Simulation summary

[r2SCAN+D4] monoclinic Ta2O3BrCl3 (Cm): density = 4.81 g/cc, E_hull (compound itself excluded from the hull) = 14 meV per atom
[DFT-r2SCAN] trigonal Al3NP2 (P3m1): m_e* = 0.21 m_e
[DFT-r2SCAN] monoclinic Cs2Y2(SeO5)(SeO4)2 (C2/c): total magnetic moment per atom = 0.00 μB per atom
[PET-OMAD-S (machine-learned potential)] ZrHf3N4 (Pm-3m): isotropic aggregate V_P = 6.160 km s⁻¹, transverse elastic wave velocity in the polycrystal = 3.534 km s⁻¹, Debye characteristic temperature from elastic data = 518.3 K